SevenNet-l3i5 (machine-learned potential) run on Cs2SiCl3F3 (Fmm2) finished: cell volume (Z = 4) = 985.4 Å³, volume per atom = 27.37 Å³
PBEsol run on PdFeCoNi (Pmm2) finished: unit cell volume = 47.17 Å³, number of formula units Z = 1
r2SCAN run on Sr6AgPt (P3) finished: conventional cell volume = 1086 Å³, number of atoms in the cell = 24
r2SCAN+rVV10 run on hexagonal Co9NiIr2 (P-62m) finished: unit cell volume (12 atoms) = 136.0 Å³
r2SCAN+rVV10 run on PtSnS2 (I4/mmm) finished: volume of the conventional unit cell = 324.8 Å³, number of atoms in the cell = 16
r2SCAN run on monoclinic GdAl23Si6O48 (Pm) finished: cell volume V (Z = 1) = 760.5 Å³
HSE06 run on rhombohedral CuCrO2 (R-3m) finished: cell volume V (hexagonal axes) = 131.2 Å³, number of atoms in the cell = 12, volume per atom = 10.93 Å³
PET-OMAD-S (machine-learned potential) run on trigonal Cs2PtGe2 (P-3m1) finished: volume of the unit cell (Z = 1) = 219.1 Å³
r2SCAN+rVV10 run on trigonal BaAg2Te2 (P-3m1) finished: cell volume V (5 atoms) = 153.8 Å³, volume per atom = 30.76 Å³
r2SCAN+rVV10 run on Sb5Se (Imm2) finished: cell volume = 348.0 Å³, number of atoms in the cell = 12
PBE run on trigonal MoCoAl (P31m) finished: unit cell volume = 123.2 Å³, number of atoms in the cell = 9, volume per atom = 13.69 Å³
PBE+U run on orthorhombic TmCrSi2O7 (Cmme) finished: unit cell volume (Z = 4) = 466.8 Å³, volume per atom = 10.61 Å³
r2SCAN+rVV10 run on monoclinic TlCl2Br (Cm) finished: cell volume V = 470.0 Å³, number of formula units Z = 4, volume per atom = 29.37 Å³
HISS+SOC run on hexagonal V4Ni3 (P6/mmm) finished: unit cell volume = 81.54 Å³, number of formula units Z = 1
r2SCAN run on triclinic LiGdW2O8 (P-1) finished: volume of the conventional unit cell (Z = 2) = 301.4 Å³
Stillinger-Weber (force field) run on trigonal Hg3ZnSe4 (P3m1) finished: cell volume V = 213.0 Å³, number of atoms in the cell = 8, volume per atom = 26.63 Å³